Simulation summary

With r2SCAN with spin–orbit coupling, we obtain for holes in Y2Si(PO4)2(P2O7) (P21212) a Seebeck coefficient at 600 K (doping 1e+18 per cm³) of 746 μV/K, a Seebeck coefficient at 600 K (doping 1e+19 per cm³) of 547 μV/K, a Seebeck coefficient at 600 K (doping 1e+20 per cm³) of 349 μV/K and a Seebeck coefficient at 600 K (doping 1e+21 per cm³) of 159 μV/K.